Calculated properties

Compound, Symmetry, Case, Method, Copper interstitial migration energy along the most favorable pathway (HSE06) [eV]
Ca3(BO3)As, P63/mmc, "ion: Cu, by: interstitial, directions: 1", "a search for hops corrected in HSE06 (with a learned potential, which alone relaxed some or all structures)", 0.27
orthorhombic nickel arsenate, Cmce, -, "a search for hops corrected in HSE06 (with a learned potential, which alone relaxed some or all structures)", 0.994